formula  symmetry  functional  unit-cell volume (6 atoms) [Å³]  volume per atom [Å³]
CoCu  P2/m  MEAM (force field)  69.70  11.62